Computed values

Within r2SCAN meta-GGA, TiAu6Zn in P4/mmm (remark: doubtful: it relaxed to a cell whose proportions differ from the given one's by over 8%) is found to have a conventional cell volume of 136.7 Å³, a number of formula units Z of 1 and a volume per atom of 17.09 Å³.
Within HSE06 hybrid DFT, Y2NiZnO6 in R-3 is found to have a conventional cell volume (hexagonal axes) of 322.3 Å³ and a number of atoms in the cell of 30.
Hf3CoRh2 in P4/mmm was studied in r2SCAN meta-GGA, where its unit cell volume (Z = 1) equals 101.0 Å³.
Hf2Bi in C2/m was studied in r²SCAN+rVV10, where its cell volume equals 562.6 Å³ and its number of atoms in the cell equals 24.
Within r2SCAN meta-GGA, Ti3Ta2N6 in I-4m2 is found to have a unit cell volume of 219.3 Å³ and a number of formula units Z of 2.
BeTaSi in P63/mmc was studied in PET-OMAD-S (machine-learned potential), where its cell volume V equals 76.07 Å³, its number of formula units Z equals 2 and its volume per atom equals 12.68 Å³.
Within BEEF-vdW, Hf2TaC3 in I4/mmm is found to have a volume of the conventional unit cell (12 atoms) of 144.5 Å³ and a volume per atom of 12.04 Å³.
ScInN2 in R3m was studied in PET-OMat-S+D3(BJ) (machine-learned potential), where its unit cell volume (hexagonal axes) equals 180.2 Å³ and its number of formula units Z equals 3.